Simulation summary

Zr2CTe (P63/mmc) by r2SCAN -> shear modulus 96.3 GPa, Young's modulus 236 GPa, Poisson ratio 0.22, density 7.33 g/cm³, hydrostatic bulk modulus 142 GPa, universal anisotropy index 0.07
trigonal TiSnGeO6 (P-31c, no. 163), at a temperature of 600 K by r2SCAN -> frequency below which heat is carried in 100 nm grains (50%) 103 cm-1, frequency below which heat is carried in 100 nm grains (90%) 279 cm-1
tetragonal K2TeBr6 by r2SCAN+rVV10 -> density 3.85 g/cm³
SrAl2O4 (Ama2) by HSE06 (remark: doubtful) -> hole mass (harmonic mean over directions) 1.902 m_e